DFT results

Sc<sub>4</sub>AsS<sub>4</sub>(001) slab (I4/m) by r²SCAN -> surface formation energy 0.49 J/m2
Rb2CdF2Br2 (I4/mmm) by HSE -> lowest q = 0 optical phonon frequency ν<sub>opt</sub> (minus sign if imaginary) 43.51 cm^-1
LiAlHf<sub>2</sub>O<sub>6</sub> (Pmm2) by GGA-PBEsol -> formation enthalpy -2.96 eV/atom
4H-silicon carbide, shear strain of +3% between the [0001] and [1-100] directions by Tersoff (force field) -> lowest q = 0 optical phonon frequency ν<sub>opt</sub> (minus sign if imaginary) 214.7 cm^-1
CsHgScBr<sub>6</sub> (P312) by r2SCAN+rVV10 -> distance to the convex hull 71 meV/atom, cohesion energy 3.10 eV/atom, crystallographic density D<sub>x</sub> 4.13 g/cc, spin-orbit-corrected formation energy per atom -1.472 eV/atom
BaSr<sub>2</sub>S<sub>3</sub> (P-3m1), calculated at 300 K by r2SCAN+rVV10 -> lattice component of thermal conductivity (κ<sub>l</sub>) 5.9 W/(m K), isotopically pure κ<sub>ph</sub> 5.9 W/(m K), κ<sub>L</sub> at 100 nm grain size 3.5 W/(m K), phononic thermal diffusivity 4.3 mm²/s, heat capacity at constant volume (C<sub>v</sub>) 1.36 MJ/(m³ K), anharmonic phonon linewidth as a percentage of phonon frequency (weighted by heat capacity) 1.3
half-Heusler ScPdBi (F-43m) by HSE06 with spin–orbit coupling -> thermopower of the undoped material at 300 K assuming DOS-proportional scattering 391 uV/K, thermopower of the undoped material at 600 K assuming DOS-proportional scattering 216 uV/K, thermopower of the undoped material at 900 K assuming DOS-proportional scattering 159 uV/K
hexagonal gadolinium indate by r²SCAN -> magnetic moment 0.47 μB/atom
C<sub>22</sub>H<sub>20</sub>N<sub>2</sub>O<sub>3</sub> (P1) by r2SCAN+rVV10 -> electron density-of-states effective mass 21 m₀, effective density of states in the conduction band at 300 K 2.5e+21 cm⁻³, CB1–CB2 separation 1.56 eV, valence-band hole effective mass 43 m₀, hole density-of-states effective mass 18 m₀, effective density of states in the valence band at 300 K 1.9e+21 cm⁻³
SrLaGa<sub>4</sub> (Immm) by r²SCAN -> average volume per atom 24.7 A^3/atom
ThOsH6 (R-3m) by SCAN+rVV10 -> average volume per atom 8.5 A^3/atom
Li<sub>2</sub>PtSi<sub>3</sub> (P6<sub>3</sub>/mmc) by r²SCAN -> Im ε<sub>inter</sub> at ħω = 3 eV 21, Im ε<sub>inter</sub> at ħω = 5 eV 9.3
Hf<sub>2</sub>Co<sub>6</sub>B (Fm-3m) by r²SCAN -> formation enthalpy -0.29 eV/atom
Sr6TeS4Se (C2/m) by SCAN+rVV10 -> directional harmonic mean hole mass ⟨1/m<sub>h</sub>*⟩⁻¹ 0.541 m₀
EuHAt (P4/nmm) by r2SCAN+rVV10 -> magnitude of the spin contribution to the europium magnetic moment in the presence of SOC 6.68 μ_B, total spin magnetic moment with spin-orbit coupling 6.98 μB per formula unit
K<sub>3</sub>NpMo<sub>2</sub>O<sub>10</sub> (P-1) by r²SCAN -> elastic modulus c<sub>45</sub> -2.8 GPa, elastic modulus c<sub>46</sub> -3.5 GPa, elastic modulus c<sub>56</sub> 3.3 GPa